## rhombohedral CdInPS (space group R3m), one cadmium and one indium atom with their lattice sites swapped, charge: 0
r2SCAN+rVV10 results
antisite pair formation energy (nearby sites): 0.59 eV

## tetragonal Ba2Au4ZnIn3 (space group P-4m2)
r2SCAN results
L*: 85
color coordinate a*: 1
CIELAB b*: 1
chroma (C*ab): 1